DFT results

When HfFe2Pd9 (P4/mmm) is calculated with r2SCAN, the E_above_hull is 11 meV/atom, the cohesive energy is 4.78 eV per atom, the total DOS at the Fermi energy is 0.39 per eV per atom, the band value of the electronic specific heat coefficient is 10.9 mJ/(mol K²), the volumetric mass density is 11.59 g/cm³ and the ΔEf with SOC is -0.391 eV per atom.
When Sr2OTe (P4/nmm, tetragonal) is calculated with PBEsol, the entropy at 298.15 K is 148.44 J/(mol K).
When PdO2F5 (P1) (+2.4% uniaxial strain along [001]) is calculated with PBEsol+DMFT, the Sommerfeld coefficient γ is 38.824 mJ/(mol K²).
We ran r2SCAN on Ba2SrAg2 (P4/mbm, tetragonal) and found that its E_above_hull is 7 meV/atom, its cohesive energy is 2.54 eV per atom, its total DOS at the Fermi energy is 0.64 per eV per atom, its band value of the electronic specific heat coefficient is 7.55 mJ/(mol K²) and its volumetric mass density is 4.98 g/cm³.
When Hf4TaN4 (I4/m) is calculated with r2SCAN, the E_above_hull is 74 meV/atom, the cohesive energy is 7.47 eV per atom, the total DOS at the Fermi energy is 0.27 per eV per atom, the band value of the electronic specific heat coefficient is 5.76 mJ/(mol K²), the volumetric mass density is 14.04 g/cm³ and the ΔEf with SOC is -1.628 eV per atom.
When beta-diniobium nitride (Nb2N) is calculated with PBEsol+DMFT, the Sommerfeld coefficient γ is 3.033 mJ/(mol K²).
When Hf3PtAl3Ge2 (P-62m, hexagonal) is calculated with r2SCAN, the E_above_hull is 93 meV/atom, the cohesive energy is 5.51 eV per atom, the total DOS at the Fermi energy is 0.56 per eV per atom, the band value of the electronic specific heat coefficient is 11.97 mJ/(mol K²), the volumetric mass density is 10.28 g/cm³ and the ΔEf with SOC is -0.697 eV per atom.
We ran r2SCAN on MgIn2N2 (R-3m, rhombohedral) and found that its constant-volume heat capacity at 50 K is 20.0 J/(mol K), its constant-volume heat capacity at 100 K is 50.0 J/(mol K), its constant-volume heat capacity at 200 K is 87.0 J/(mol K), its constant-volume heat capacity at 298 K is 103.5 J/(mol K), its constant-volume heat capacity at 600 K is 118.5 J/(mol K) and its constant-volume heat capacity at 1000 K is 122.5 J/(mol K).
We ran r2SCAN, harmonic, at constant volume on Ta3Re2B2 (Cmmm, orthorhombic) and found that its harmonic heat capacity CV at 298 K (r2SCAN) is 144.2 J/(mol K).
When La2Pt6Ga (C2/m, monoclinic) is calculated with r2SCAN, the E_above_hull is 15 meV/atom, the cohesive energy is 6.01 eV per atom, the total DOS at the Fermi energy is 0.39 per eV per atom, the band value of the electronic specific heat coefficient is 8.19 mJ/(mol K²), the volumetric mass density is 14.63 g/cm³ and the ΔEf with SOC is -0.992 eV per atom.
When Cs3CaCu2F9 (P-3m1, trigonal) is calculated with r2SCAN, the E_above_hull is 63 meV/atom, the cohesive energy is 4.08 eV per atom, the total DOS at the Fermi energy is 0.10 per eV per atom, the band value of the electronic specific heat coefficient is 3.5 mJ/(mol K²) and the volumetric mass density is 5.17 g/cm³.
We ran r2SCAN on Y8CuSe4S3 (R-3m, rhombohedral) and found that its E_above_hull is 8 meV/atom, its cohesive energy is 5.40 eV per atom, its total DOS at the Fermi energy is 0.57 per eV per atom, its band value of the electronic specific heat coefficient is 21.6 mJ/(mol K²) and its volumetric mass density is 5.38 g/cm³.
When Zr3IrPdAuZn3 (P-6, hexagonal) is calculated with r2SCAN, the E_above_hull is 0.0 meV/atom, the cohesive energy is 4.68 eV per atom, the total DOS at the Fermi energy is 0.48 per eV per atom, the band value of the electronic specific heat coefficient is 10.26 mJ/(mol K²), the volumetric mass density is 10.18 g/cm³ and the ΔEf with SOC is -0.671 eV per atom.
In the lab, TiC (Fm-3m) shows a Sommerfeld coefficient of 0.51 mJ/(mol K²) (B1 (NaCl type)). When rock-salt TiC (Fm-3m) is calculated with PBEsol+DMFT, the Sommerfeld coefficient γ is 0.678 mJ/(mol K²).
In experiments on SbAs (allemontite, R-3m), the density is 6.2 g/cm³. When antimony arsenide (SbAs) (C2/m, monoclinic) is calculated with r2SCAN+rVV10, the E_above_hull is 28 meV/atom, the cohesive energy is 2.91 eV per atom, the total DOS at the Fermi energy is 0.05 per eV per atom, the band value of the electronic specific heat coefficient is 0.22 mJ/(mol K²), the volumetric mass density is 5.97 g/cm³ and the ΔEf with SOC is 0.019 eV per atom.
We ran r2SCAN on Y2RhPtAl4 (Amm2, orthorhombic) and found that its E_above_hull is 25 meV/atom, its cohesive energy is 5.19 eV per atom, its total DOS at the Fermi energy is 0.56 per eV per atom, its band value of the electronic specific heat coefficient is 10.64 mJ/(mol K²), its volumetric mass density is 6.37 g/cm³ and its ΔEf with SOC is -0.976 eV per atom.
When KVO2(SeO4)·3H2O (P21, monoclinic) is calculated with r2SCAN, the vib. entropy (50 K) is 31 J/(mol K), the vib. entropy (100 K) is 92 J/(mol K), the vib. entropy (200 K) is 209 J/(mol K), the vib. entropy (298 K) is 304 J/(mol K), the vib. entropy (600 K) is 520 J/(mol K) and the vib. entropy (1000 K) is 707 J/(mol K).
When BaZnGeSe4 (Ama2, orthorhombic) is calculated with r2SCAN+rVV10, the vib. entropy (50 K) is 44.8 J/(mol K), the vib. entropy (100 K) is 113.4 J/(mol K), the vib. entropy (200 K) is 212.1 J/(mol K), the vib. entropy (298 K) is 277.2 J/(mol K), the vib. entropy (600 K) is 396.2 J/(mol K) and the vib. entropy (1000 K) is 484.4 J/(mol K).
We ran r2SCAN, quasi-harmonic to first order, at constant pressure, with the electrons' part, if any on HfTi4As3 (Pnma, orthorhombic) and found that its constant-pressure heat capacity Cp at room temperature computed with the r2SCAN functional is 192.0 J/(mol K).
When VCo3Be2 (Cmcm, orthorhombic) is calculated with r2SCAN, harmonic, at constant volume, the harmonic heat capacity CV at 298 K (r2SCAN) is 120.6 J/(mol K).
When NbCr4Sn (F-43m) is calculated with r2SCAN, the E_above_hull is 272 meV/atom, the cohesive energy is 3.72 eV per atom, the total DOS at the Fermi energy is 0.55 per eV per atom, the band value of the electronic specific heat coefficient is 7.74 mJ/(mol K²), the volumetric mass density is 8.41 g/cm³ and the ΔEf with SOC is 0.215 eV per atom.
We ran PBEsol+DMFT on SrCuTeO6 (P-31c, trigonal) (+2.4% (0001) biaxial strain) and found that its Sommerfeld coefficient γ is 12.654 mJ/(mol K²).
Measurements on Ti2AlN (P63/mmc) find a Sommerfeld coefficient of 5.92 mJ/(mol K²) (MAX phase, low-temperature heat capacity). We ran PBEsol+DMFT on Ti2AlN (P63/mmc) and found that its Sommerfeld coefficient γ is 5.204 mJ/(mol K²).
When NaMnCrF6 (P321, trigonal) is calculated with r2SCAN+U, the constant-volume heat capacity at 50 K is 33.3 J/(mol K), the constant-volume heat capacity at 100 K is 90.0 J/(mol K), the constant-volume heat capacity at 200 K is 158.4 J/(mol K), the constant-volume heat capacity at 298 K is 188.1 J/(mol K), the constant-volume heat capacity at 600 K is 214.2 J/(mol K) and the constant-volume heat capacity at 1000 K is 220.5 J/(mol K).
We ran r2SCAN+rVV10 on LaY4Sb5 (Immm, orthorhombic) and found that its E_above_hull is 13 meV/atom, its cohesive energy is 4.97 eV per atom, its total DOS at the Fermi energy is 0.11 per eV per atom, its band value of the electronic specific heat coefficient is 2.5 mJ/(mol K²), its volumetric mass density is 5.99 g/cm³ and its ΔEf with SOC is -1.417 eV per atom.
We ran r2SCAN on Ca2NiGe2 (C2/m) and found that its E_above_hull is 17 meV/atom, its cohesive energy is 3.95 eV per atom, its total DOS at the Fermi energy is 0.44 per eV per atom, its band value of the electronic specific heat coefficient is 5.15 mJ/(mol K²) and its volumetric mass density is 4.57 g/cm³.
When LaRh2Zn3 (P6/mmm, hexagonal) (-1% uniaxial strain parallel to [1-100]) is calculated with PBEsol+DMFT, the Sommerfeld coefficient γ is 8.190 mJ/(mol K²).
We ran r2SCAN+U on Mn3Cr2Si3O12 (Ia-3d, cubic) and found that its vib. entropy (50 K) is 14 J/(mol K), its vib. entropy (100 K) is 64 J/(mol K), its vib. entropy (200 K) is 196 J/(mol K), its vib. entropy (298 K) is 316 J/(mol K), its vib. entropy (600 K) is 596 J/(mol K) and its vib. entropy (1000 K) is 832 J/(mol K).
We ran r2SCAN on Ag4Al3 (P-1, triclinic) and found that its E_above_hull is 29 meV/atom, its cohesive energy is 3.20 eV per atom, its total DOS at the Fermi energy is 0.23 per eV per atom, its band value of the electronic specific heat coefficient is 3.78 mJ/(mol K²) and its volumetric mass density is 7.43 g/cm³.
When Ba2OBr2 (Ibam, orthorhombic) is calculated with r2SCAN+rVV10, the constant-volume heat capacity at 50 K is 62.5 J/(mol K), the constant-volume heat capacity at 100 K is 92.5 J/(mol K), the constant-volume heat capacity at 200 K is 112.0 J/(mol K), the constant-volume heat capacity at 298 K is 118.5 J/(mol K), the constant-volume heat capacity at 600 K is 123.0 J/(mol K) and the constant-volume heat capacity at 1000 K is 124.0 J/(mol K).
We ran a learned potential, harmonic, on a structure that the potential relaxed and DFT didn't on ordered TlSbTe0.5S1.5 (P-1, triclinic) and found that its upper edge divided by lower edge of the lowest-frequency gap in the phonon spectrum computed with a machine-learning force field (1 without a gap) is 1.21, its vibrational zero-point energy calculated with a machine learning force field is 22.8 meV/atom and its vibrational contribution to the entropy at T = 298 K (ML potential) is 182.4 J/(mol K).
Measurements on CuInTe2 (I-42d) find a standard entropy of 180.8 J/(mol K) (298 K, integrated from measured Cp, low-temperature calorimetry). When copper indium telluride (CuInTe2) (R3m, rhombohedral) is calculated with PET-OMAD-S (machine-learned potential), the entropy at 298.15 K is 177.24 J/(mol K).